compound	space group	method	result	experimental value
CeS (cerium monosulfide)	Fm-3m, No. 225	DFT-PBE	volumetric mass density 6.22 g cm⁻³; formation energy with respect to competing phases -271 meV atom⁻¹; energy of cohesion 5.77 eV/atom; density of states at the Fermi level 1.80 per eV per atom	density 5.9 g/cm³ (cubic, 293 K), cohesive energy 288.83 kcal/mol, or 6.2624 eV per atom
Zr3SnO8	P2	DFT-r2SCAN	volumetric mass density 5.85 g cm⁻³; formation energy with respect to competing phases 46 meV atom⁻¹; energy of cohesion 6.82 eV/atom	-